crystal & space group & theory & enthalpy of formation [eV atom⁻¹] \\
\hline
PtAg$_{6}$Au$_{5}$ & C2/m & DFT-r2SCAN & -0.06 \\
Ti2V2Pd & I4/mmm & DFT-r2SCAN & -0.29 \\
Tb$_{6}$NiBr$_{10}$ & P-1 & r²SCAN+rVV10 & -1.81 \\
TlBe2CrF8 & R-3 & r²SCAN+U & -3.11 \\
Hf$_{3}$Rh$_{2}$IrGa$_{3}$ & P-62m & DFT-r2SCAN & -0.87 \\
barium metagermanate & P6$_{3}$cm & DFT-r2SCAN & -2.40 \\
HfTaGe & I4/mmm & DFT-r2SCAN & -0.63 \\
Ni$_{5}$Ir & C2/m & DFT-r2SCAN & 0.01 \\